First-principles data

crystal, space group, functional, result
AgInP2Se5S, P1, BEEF-vdW, conventional cell volume (10 atoms) 272.5 Å³
NaLuO2, I4_1/amd, optB88-vdW, unit cell volume (Z = 4) 207.8 Å³
La12PdAuIn4, P-62m, HSE06, volume of the conventional unit cell 582.7 Å³; number of atoms in the cell 18
Mg2CdZn5O8, Cm, r²SCAN, conventional cell volume 395.8 Å³; number of formula units Z 2; volume per atom 12.37 Å³
Au3In2Sn, C2/m, PET-OMat-S (machine-learned potential), cell volume (12 atoms) 272.4 Å³
CuAl7, Fmmm, PET-OMat-S (machine-learned potential), unit cell volume (32 atoms) 504.0 Å³
RbO3I, R3m, revPBE+D3(BJ), unit cell volume (hexagonal axes) 291.2 Å³; number of formula units Z 3
fcc Au, -, PET-OMat-S (machine-learned potential), cell volume 71.76 Å³; number of atoms in the cell 4; volume per atom 17.94 Å³
Co2BiAsS2, P21, PET-OMat-S (machine-learned potential), cell volume (12 atoms) 194.6 Å³; volume per atom 16.21 Å³
Si2CGe, P-4m2, PBE, conventional cell volume 123.4 Å³; number of atoms in the cell 8
Al3GaP2As2, Fmm2, PET-OMAD-S (machine-learned potential), cell volume V 690.3 Å³; number of formula units Z 4
Ni4RhPt, P4/mmm, r²SCAN, unit cell volume (6 atoms) 72.60 Å³; volume per atom 12.10 Å³
EuCrGeO5, Pbam, r²SCAN+U, cell volume V 364.5 Å³; number of atoms in the cell 32
CsBS2, Immm, r²SCAN, conventional cell volume (16 atoms) 422.3 Å³
BaSr3Rh2H10, Pmm2, PBEsol, unit cell volume 223.3 Å³; number of formula units Z 1
SiGa, Pm-3m, PET-OMAD-S (machine-learned potential), volume of the unit cell 32.39 Å³; number of formula units Z 1; volume per atom 16.20 Å³
ZrNb5Ir2, P-4m2, N12, cell volume 137.2 Å³; number of formula units Z 1
L12 NiAu3, -, PET-OMat-S (machine-learned potential), unit-cell volume (4 atoms) 64.64 Å³
SrCa3Au4, P3m1, PET-OMat-S (machine-learned potential), cell volume V 246.2 Å³; number of formula units Z 1; volume per atom 30.78 Å³
Cs5InTe4, I-4, r²SCAN+rVV10, unit cell volume (20 atoms) 1070 Å³
rhombohedral BaTiO3, R3m, WC, "cell volume V (hexagonal axes, Z = 3) 192.3 Å³"
Sm2VRh3Si4, C222, r²SCAN, volume of the conventional unit cell 339.0 Å³; number of formula units Z 2
CuAu-ordered Al0.5Ga0.5As, P-4m2, r²SCAN, unit cell volume (4 atoms) 91.25 Å³
Y4Bi3Sb, Cmmm, PBEsol, unit cell volume (16 atoms) 478.3 Å³